Computed values

We ran r2SCAN on PtMn<sub>3</sub> (Pm-3m) (up-up-down spin configuration) and found that its magnetic moment per atom is 0.8 μB per atom.